DFT results

Ti2CrIr (Fm-3m)
functional: r2SCAN
unit cell volume: 230.7 Å³
number of atoms in the cell: 16
volume per atom: 14.42 Å³